Computed values

Q: What does DFT (r2SCAN) give for HfCoRuGa [F-43m, no. 216]?
A: The ⟨γ⟩_Wulff is 2.42 J m-2, the flatness of the minimum-surface-energy crystal shape is 1, the degree of elongation of the equilibrium particle shape is 1, the ECS sphericity is 0.95 and the formation energy of a 5 nm nanoparticle is -0.267 eV per atom.

Task: estimate the DFT (r2SCAN) result for V5Ge3 [I4/mcm] (face: (0 0 1)).
Answer: ⟨γ⟩_Wulff 1.93 J m-2, relative area of the most exposed facet family in the Wulff construction 26 %, flatness of the minimum-surface-energy crystal shape 1.17, degree of elongation of the equilibrium particle shape 1, ECS sphericity 0.97 and formation energy of a 5 nm nanoparticle -0.216 eV per atom

Task: estimate the DFT (r2SCAN) result for Sc3SbO7 [C2221, no. 20].
Answer: ⟨γ⟩_Wulff 1.092 J m-2, relative area of the most exposed facet family in the Wulff construction 57 %, flatness of the minimum-surface-energy crystal shape 1.12, degree of elongation of the equilibrium particle shape 1.16, ECS sphericity 0.86 and formation energy of a 5 nm nanoparticle -2.987 eV per atom

Q: What does DFT (r2SCAN) give for LiTl8YCu6F24 [Pm-3, no. 200]?
A: The ⟨γ⟩_Wulff is 0.39 J m-2, the flatness of the minimum-surface-energy crystal shape is 1 and the degree of elongation of the equilibrium particle shape is 1.